formula  space group  method  remark  result
CSi₃  C2/m, no. 12  PET-MAD-S 1.6 (machine-learned potential)  -  cell volume (Z = 4) 248.7 Å³
KLiPb₅Rh₂  I4/mcm, no. 140  r²SCAN  -  cell volume (36 atoms) 947.2 Å³; volume per atom 26.31 Å³
AsB₂N  Pmm2, no. 25  GFN1-xTB (tight binding)  doubtful: it relaxed to a cell whose proportions differ from the given one's by over 8%  cell volume 101.9 Å³; number of atoms in the cell 8
cubic O₆Pb₂ScTa  -  r²SCAN  -  cell volume (Z = 4) 536.4 Å³
BrO₄Tl  Pnma, no. 62  PET-MAD-S 1.6 (machine-learned potential)  -  cell volume 428.5 Å³; number of atoms in the cell 24; volume per atom 17.86 Å³
B₄Bi₂NaTa₁₁  Pmm2, no. 25  r²SCAN  -  cell volume 296.5 Å³; number of formula units Z 1
KSn3P3  Pnma  PET-MAD-S 1.6 (machine-learned potential)  -  cell volume 819.5 Å³; number of formula units Z 4
AgNaSe  P4/nmm, no. 129  r²SCAN  -  cell volume (Z = 2) 130.1 Å³
chalcopyrite CuGaS2  I-42d  HSE06  -  cell volume 303.0 Å³; number of atoms in the cell 16; volume per atom 18.94 Å³
AsTeY  Cmcm, no. 63  PBE  -  cell volume 360.7 Å³; number of formula units Z 4
manganese fluorotitanate  P1̄, no. 2  PET-OMat-S (machine-learned potential)  -  cell volume (Z = 1) 126.1 Å³
ReS₄Se₄W₃  R3m, no. 160  PBE+D3(BJ)  -  cell volume (hexagonal axes) 653.8 Å³; number of atoms in the cell 36
BaCaSi₄  P3̄m1, no. 164  r²SCAN+rVV10  -  cell volume 138.4 Å³; number of atoms in the cell 6
AlNaO₆Pb₂  R3, no. 146  PBEsol  -  cell volume (hexagonal axes, Z = 3) 368.4 Å³; volume per atom 12.28 Å³
BiCaI  P4/nmm, no. 129  r²SCAN+rVV10  -  cell volume (Z = 2) 193.6 Å³
BrCdCl₃Zn  P3m1, no. 156  PBE+D3(BJ)  -  cell volume 144.9 Å³; number of formula units Z 1
CoCu2Al  Immm  PET-OMat-S (machine-learned potential)  -  cell volume 95.37 Å³; number of atoms in the cell 8
barium tellurite  Pnma, no. 62  r²SCAN  -  cell volume (20 atoms) 398.4 Å³
boron nitride  F4̄3m, no. 216  SCAN  -  cell volume (8 atoms) 46.92 Å³
HI₈  P1̄, no. 2  r²SCAN+rVV10  -  cell volume 348.1 Å³; number of atoms in the cell 9; volume per atom 38.68 Å³
Cl₆MnNa₂  R3̄, no. 148  r²SCAN+rVV10  -  cell volume (hexagonal axes, 27 atoms) 609.7 Å³
Ag₂Lu₅Pd₄Y₂  I4/mmm, no. 139  r²SCAN  -  cell volume (Z = 2) 569.1 Å³
dinickel orthosilicate  Pnma, no. 62  r²SCAN+U  -  cell volume (28 atoms) 284.2 Å³
CuAu-ordered GaInP₂  P4̄m2, no. 115  PET-OMat-S (machine-learned potential)  -  cell volume 94.22 Å³; number of atoms in the cell 4; volume per atom 23.56 Å³
La₃Ni  Pnma, no. 62  BEEF-vdW  -  cell volume (Z = 4) 492.6 Å³; volume per atom 30.79 Å³
Ca₃O₉Sc₄  R3̄, no. 148  HSE06  -  cell volume (hexagonal axes, 48 atoms) 621.4 Å³; volume per atom 12.95 Å³
Ti7Cu3Al4  P4mm  PBE  -  cell volume (14 atoms) 216.0 Å³
CaH₂La₃  R3m, no. 160  r²SCAN  -  cell volume (hexagonal axes) 526.5 Å³; number of formula units Z 3
Cu₆O₈Y  Fm3̄m, no. 225  r²SCAN  -  cell volume 784.8 Å³; number of formula units Z 4; volume per atom 13.08 Å³
CsCl-type rhodium aluminide  -  LDA  -  cell volume 25.69 Å³; number of atoms in the cell 2
BeSiP2  I-42d  HSE12  -  cell volume 263.3 Å³; number of formula units Z 4
AlCNb  P4/nmm, no. 129  PET-MAD-S 1.6 (machine-learned potential)  -  cell volume 76.72 Å³; number of formula units Z 2